* NaCl-type hafnium carbide: LDA volume of the unit cell 95.88 Å³, number of atoms in the cell 8